Simulation summary

At the DFT (LDA) level, 4Hb-TaS2 (P63/mmc) shows a density of states within about 0.4 eV of the Fermi level of 0.512 states/eV per atom.
According to DFT (r2SCAN), NbPd8Pt2Ta (C2/m) (+4.5% [100] uniaxial strain, lateral dimensions fixed) has a density of states within about 0.4 eV of the Fermi level of 0.598 states/eV per atom, an energy relative to the unstrained cell of 25.80 meV/atom and a uniaxial stress, positive in tension of 11.40 GPa.
At the DFT (r2SCAN) level, neutral Nb on the Hf site (NbHf) in HfN2Nb (Pbcm) (32 atoms per supercell) shows a density of states within about 0.4 eV of the Fermi level of 0.301 states/eV per atom.
At the DFT (LDA) level, neutral Bi on the Ni site (BiNi) in AuBi2Ni (P-3m1) (36 atoms per supercell) shows a density of states within about 0.4 eV of the Fermi level of 0.458 states/eV per atom.
At the DFT-PBEsol level, NbSn2 (Fddd) shows a density of states within about 0.4 eV of the Fermi level of 0.526 states/eV per atom.
According to DFT (r2SCAN), GePbC2 (P3m1) has a density of states within about 0.4 eV of the Fermi level of 0.114 states/eV per atom.
According to BEEF-vdW, Al-site Zn (ZnAl) in fluorite-type Al2Pt (1 of 16 replaced) has a density of states within about 0.4 eV of the Fermi level of 0.400 states/eV per atom.
According to hybrid DFT (HSE06), O-site S (SO) (site 2 of 4) in CuGa2InO4 (P-1) (1 of 16 replaced) has a density of states within about 0.4 eV of the Fermi level of 0.034 states/eV per atom.
At the DFT-PBEsol level, Cu3Pt (Pm-3m) shows a density of states within about 0.4 eV of the Fermi level of 0.502 states/eV per atom.
According to hybrid DFT (HSE06), a neutral Al-on-Zn antisite (site 1 of 3) in Sr2Zn4AlGe3 (P-4m2) (30-atom cell) has a density of states within about 0.4 eV of the Fermi level of 0.182 states/eV per atom.
According to DFT (LDA), AuBaGeZn2 (I4mm) has a density of states within about 0.4 eV of the Fermi level of 0.384 states/eV per atom.
According to DFT (r2SCAN), a neutral Pd vacancy (5-fold site) in Ba2Pd3Ga4Sn (C222) (30-atom cell) has a density of states within about 0.4 eV of the Fermi level of 0.492 states/eV per atom.
According to hybrid DFT (HSE06), Au4PdSr (Amm2) has a density of states within about 0.4 eV of the Fermi level of 0.232 states/eV per atom.
According to WC+SOC, GaGe2Nb4Sb4Si (I-42m) has a density of states within about 0.4 eV of the Fermi level of 0.284 states/eV per atom.
According to DFT (LDA), Al9Co2Sr (P6/mmm) has a density of states within about 0.4 eV of the Fermi level of 0.204 states/eV per atom.
At the DFT-PBEsol level, LaOs4Y (Pmma) (periodic 2/2 multilayer) shows a density of states within about 0.4 eV of the Fermi level of 1.040 states/eV per atom, a shear modulus (Hill average) of 27.12 GPa, a Young's modulus (Hill average) of 77.97 GPa, a Poisson's ratio (Hill average) of 0.438, a longitudinal speed of sound in a polycrystal of 4.028 km/s and a transverse speed of sound in a polycrystal of 1.343 km/s.
According to hybrid DFT (HSE06), a neutral Pd-on-Al antisite in YPd2Al3 (P6/mmm) (54-atom cell) has a density of states within about 0.4 eV of the Fermi level of 0.371 states/eV per atom.
According to DFT (r2SCAN), Al4Pt2V (R-3m) (uniaxially strained by +2% along [1-100]) (remark: not the ground state) has a density of states within about 0.4 eV of the Fermi level of 0.392 states/eV per atom, an energy relative to the unstrained cell of 4.445 meV/atom and a uniaxial stress, positive in tension of 4.568 GPa.
According to DFT (LDA), Ir3Y2Zr (P63/mmc) has a density of states within about 0.4 eV of the Fermi level of 0.622 states/eV per atom.
At the vdW-DF level, NbSeS (P3m1) (1 + 1 superlattice) shows a density of states within about 0.4 eV of the Fermi level of 0.563 states/eV per atom.
At the r2SCAN+D3(BJ)-ATM level, BaO8Sr (C2) shows a density of states within about 0.4 eV of the Fermi level of 1.020 states/eV per atom and an energy of mixing from BaO4 and SrO4 in the C2/c structure of 11.29 meV/atom.
At the DFT (r2SCAN) level, Hf3Ta2Se9Te (P3m1) shows a density of states within about 0.4 eV of the Fermi level of 0.305 states/eV per atom.
At the DFT (r2SCAN) level, AuAgBiSe3 (P21/m) shows a density of states within about 0.4 eV of the Fermi level of 0.398 states/eV per atom.
At the DFT-PBEsol level, neutral Co on the Fe site (CoFe) (site 1 of 6) in CoFe14Ge (Cmmm) (32 atoms per supercell) shows a density of states within about 0.4 eV of the Fermi level of 0.899 states/eV per atom, a spin polarisation near the Fermi level of 0.97 %, a net spin moment of the cell of 65.5 μB and a largest spin moment on one atom of 2.350 μB.
At the DFT-PBEsol level, a neutral In vacancy (VIn) (site 2 of 3) in Ca2In8Rh (P4/mmm) (33 atoms per supercell) shows a density of states within about 0.4 eV of the Fermi level of 0.434 states/eV per atom.
According to hybrid DFT (HSE06), a neutral In vacancy (VIn) (next to 2 Sb and 4 Se) in In4SbSe3 (I4/mmm) (32 atoms per supercell) has a density of states within about 0.4 eV of the Fermi level of 0.264 states/eV per atom.
At the HISS level, HfTiCo2B6 (C2/m) shows a density of states within about 0.4 eV of the Fermi level of 0.124 states/eV per atom.
At the DFT (r2SCAN) level, AsMgSbZn2 (C2/m) shows a density of states within about 0.4 eV of the Fermi level of 0.078 states/eV per atom.
At the DFT-PBEsol level, Mo4GaTe4S4 (I-4m2) shows a density of states within about 0.4 eV of the Fermi level of 0.606 states/eV per atom, a spin polarisation near the Fermi level of -5.90 % and a largest spin moment on one atom of 0.123 μB.
At the HSE12 level, SrZrCu10 (Pmmm) shows a density of states within about 0.4 eV of the Fermi level of 0.366 states/eV per atom.
According to hybrid DFT (HSE06), FeGaIr2PdTi2Zn (I212121) (uniaxially strained by -1.2% along [100]) has a density of states within about 0.4 eV of the Fermi level of 0.313 states/eV per atom, a spin polarisation near the Fermi level of 13.42 % and a largest spin moment on one atom of 2.617 μB.
According to HISS, Ag9AuPt17 (I4mm) has a density of states within about 0.4 eV of the Fermi level of 0.572 states/eV per atom.